| compound | space group | case | functional | remark | result |
|---|---|---|---|---|---|
| BaPdTe | No. 109 | Sb_Te defect, under the most favorable growth conditions for the defect | r2SCAN+rVV10 with HSE06 band edges | further charges may be stable | charge-state -1 formation energy (EF at the VB maximum) 1.55 eV |
| cristobalite-type boron arsenate | - | V_As defect, under the most favorable growth conditions for the defect | r2SCAN with HSE06 band edges | further charges may be stable | charge-state -3 formation energy (EF at the VB maximum) 19.97 eV; charge-state -4 formation energy (EF at the VB maximum) 26.13 eV; charge-state -5 formation energy (EF at the VB maximum) 30.86 eV |
| Li₂SrGeS₄ | No. 121 | V_Li defect, under the most favorable growth conditions for the defect | r2SCAN with HSE06 band edges | further charges may be stable | charge-state +3 formation energy (EF at the VB maximum) 1.02 eV; charge-state +1 formation energy (EF at the VB maximum) 0.87 eV; charge-state 0 formation energy (EF at the VB maximum) 1.06 eV; charge-state -1 formation energy (EF at the VB maximum) 1.74 eV |
| chalcopyrite magnesium silicon phosphide | - | Hᵢ defect, under the most favorable growth conditions for the defect | r2SCAN with HSE06 band edges | - | charge-state +1 formation energy (EF at the VB maximum) 0.33 eV; charge-state -1 formation energy (EF at the VB maximum) 3.43 eV |
| calcium acid pyrophosphate | No. 15 | C_O defect, 4e site, x = 0, y = 0.53, z = 0.25, in the growth limit that most favours the defect | r2SCAN with HSE06 band edges | further charges may be stable | charge-state -2 formation energy (EF at the VB maximum) 14.18 eV |
| BaAu₂SnS₄ | No. 20 | K_Ba defect, under the most favorable growth conditions for the defect | r2SCAN+rVV10 with HSE06 band edges | - | charge-state 0 formation energy (EF at the VB maximum) 0.51 eV; charge-state -1 formation energy (EF at the VB maximum) 0.56 eV |
| GaAlTe₃ | No. 9 | Hᵢ defect, under the most favorable growth conditions for the defect | r2SCAN+rVV10 with HSE06 band edges | - | charge-state +1 formation energy (EF at the VB maximum) 0.73 eV; charge-state -1 formation energy (EF at the VB maximum) 2.15 eV; charge-state -2 formation energy (EF at the VB maximum) 4.30 eV |